Computed values

Q: What does r²SCAN+rVV10 give for amorphous Al59Li34Si7 oxide (remark: a learned potential made the glass; this method failed its lab check; its conductivities tend to be low)?
A: The Allen-Feldman thermal conductivity at 300 K is 1.35 W/(m·K) and the Dth at 300 K is 0.560 mm²/s.

Q: What does r²SCAN+rVV10 give for amorphous 61HfO2·39TiO2 (remark: a learned potential made the glass; this method failed its lab check; its conductivities tend to be low)?
A: The Allen-Feldman thermal conductivity at 300 K is 0.889 W/(m·K) and the Dth at 300 K is 0.341 mm²/s.

Task: estimate the r²SCAN+rVV10 result for amorphous 47.9CaO·19.8Al2O3·32.3SiO2 (remark: a learned potential made the glass; this method failed its lab check; its conductivities tend to be low).
Answer: Allen-Feldman thermal conductivity at 300 K 0.974 W/(m·K) and Dth at 300 K 0.451 mm²/s

Q: What does r²SCAN+rVV10 give for amorphous 74ZnO·26GeO2 (remark: a learned potential made the glass; this method failed its lab check; its conductivities tend to be low)?
A: The Allen-Feldman thermal conductivity at 300 K is 0.715 W/(m·K) and the Dth at 300 K is 0.278 mm²/s.

Q: What does r²SCAN+rVV10 give for a-Si0.49Y0.3Al0.21O1.313N0.288 (remark: a learned potential made the glass; this method failed its lab check; its conductivities tend to be low)?
A: The Allen-Feldman thermal conductivity at 300 K is 0.867 W/(m·K) and the Dth at 300 K is 0.409 mm²/s.

Q: What does r²SCAN+rVV10 give for amorphous 61La2O3·39Al2O3 (remark: a learned potential made the glass; this method failed its lab check; its conductivities tend to be low)?
A: The Allen-Feldman thermal conductivity at 300 K is 0.750 W/(m·K) and the Dth at 300 K is 0.350 mm²/s.

Q: What does r²SCAN+rVV10 give for amorphous 76SnO2·24SiO2 (remark: a learned potential made the glass; this method failed its lab check; its conductivities tend to be low)?
A: The Allen-Feldman thermal conductivity at 300 K is 0.668 W/(m·K) and the Dth at 300 K is 0.297 mm²/s.

Task: estimate the r²SCAN+rVV10 result for a-Ge11As40Te49 (remark: a learned potential made the glass; this method failed its lab check; its conductivities tend to be low).
Answer: Allen-Feldman thermal conductivity at 300 K 0.132 W/(m·K) and Dth at 300 K 0.105 mm²/s

Task: estimate the r²SCAN+rVV10 result for amorphous 65.8Al2O3·14.4La2O3·19.8TiO2 (remark: a learned potential made the glass; this method failed its lab check; its conductivities tend to be low).
Answer: Allen-Feldman thermal conductivity at 300 K 1.12 W/(m·K) and Dth at 300 K 0.465 mm²/s

Task: estimate the r²SCAN+rVV10 result for amorphous Sn38In32Si30 oxide (remark: a learned potential made the glass; this method failed its lab check; its conductivities tend to be low).
Answer: Allen-Feldman thermal conductivity at 300 K 0.647 W/(m·K) and Dth at 300 K 0.287 mm²/s

Q: What does r²SCAN+rVV10 give for amorphous Si52La35Al13 oxynitride with 37% N (remark: a learned potential made the glass; this method failed its lab check; its conductivities tend to be low)?
A: The Allen-Feldman thermal conductivity at 300 K is 0.711 W/(m·K) and the Dth at 300 K is 0.356 mm²/s.

Q: What does r²SCAN+rVV10 give for amorphous Ga22Ge15Se63 (remark: a learned potential made the glass; this method failed its lab check; its conductivities tend to be low)?
A: The Allen-Feldman thermal conductivity at 300 K is 0.190 W/(m·K) and the Dth at 300 K is 0.136 mm²/s.

Q: What does r²SCAN+rVV10 give for amorphous 39.7Al2O3·32.8La2O3·27.6HfO2 (remark: a learned potential made the glass; this method failed its lab check; its conductivities tend to be low)?
A: The Allen-Feldman thermal conductivity at 300 K is 0.761 W/(m·K) and the Dth at 300 K is 0.340 mm²/s.

Q: What does r²SCAN+rVV10 give for amorphous 55Al2O3·45B2O3 (remark: a learned potential made the glass; this method failed its lab check; its conductivities tend to be low)?
A: The Allen-Feldman thermal conductivity at 300 K is 1.02 W/(m·K) and the Dth at 300 K is 0.466 mm²/s.

Task: estimate the r²SCAN+rVV10 result for amorphous 72.6Al2O3·23ZrO2·4.4Ta2O5 (remark: a learned potential made the glass; this method failed its lab check; its conductivities tend to be low).
Answer: Allen-Feldman thermal conductivity at 300 K 1.27 W/(m·K) and Dth at 300 K 0.507 mm²/s

Q: What does r²SCAN+rVV10 give for a-Zr0.64Y0.36O1.324N0.331 (remark: a learned potential made the glass; this method failed its lab check; its conductivities tend to be low)?
A: The Allen-Feldman thermal conductivity at 300 K is 0.962 W/(m·K) and the Dth at 300 K is 0.407 mm²/s.

Task: estimate the r²SCAN+rVV10 result for amorphous 82SiO2·10GeO2·8CaO (remark: a learned potential made the glass; the cells have voids; this method failed its lab check; its conductivities tend to be low).
Answer: Allen-Feldman thermal conductivity at 300 K 0.856 W/(m·K) and Dth at 300 K 0.499 mm²/s

Q: What does r²SCAN+rVV10 give for amorphous Hf59La24Al17 oxide (remark: a learned potential made the glass; this method failed its lab check; its conductivities tend to be low)?
A: The Allen-Feldman thermal conductivity at 300 K is 0.783 W/(m·K) and the Dth at 300 K is 0.329 mm²/s.

Task: estimate the r²SCAN+rVV10 result for a-Si30Te50Se20 (remark: a learned potential made the glass; this method failed its lab check; its conductivities tend to be low).
Answer: Allen-Feldman thermal conductivity at 300 K 0.120 W/(m·K) and Dth at 300 K 0.109 mm²/s

Q: What does r²SCAN+rVV10 give for a-C57H43 (ρ = 1.825 g/cm³) (remark: a learned potential made the glass; this method failed its lab check; its conductivities tend to be low)?
A: The Allen-Feldman thermal conductivity at 300 K is 0.970 W/(m·K) and the Dth at 300 K is 0.525 mm²/s.

Task: estimate the r²SCAN+rVV10 result for a-Ge23Te35Se42 (remark: a learned potential made the glass; this method failed its lab check; its conductivities tend to be low).
Answer: Allen-Feldman thermal conductivity at 300 K 0.122 W/(m·K) and Dth at 300 K 0.101 mm²/s

Q: What does r²SCAN+rVV10 give for amorphous As36Ga28S36 (remark: a learned potential made the glass; this method failed its lab check; its conductivities tend to be low)?
A: The Allen-Feldman thermal conductivity at 300 K is 0.235 W/(m·K) and the Dth at 300 K is 0.147 mm²/s.